compound  space group  case  functional  result
tetragonal AgMg2AlSe4  I-42m  fluorine substituting for selenium (FSe), growth conditions giving the lowest defect formation energy  r²SCAN+rVV10 with HSE06 band edges  defect formation energy of the +1 charge state for EF at the valence band edge 0.51 eV; defect formation energy of the 0 charge state for EF at the valence band edge 2.82 eV; defect formation energy of the -1 charge state for EF at the valence band edge 4.47 eV
IrZn2  I4/mmm  -  r²SCAN  ρλ product along the least favorable axis 13.5 ×10⁻¹⁶ Ω m²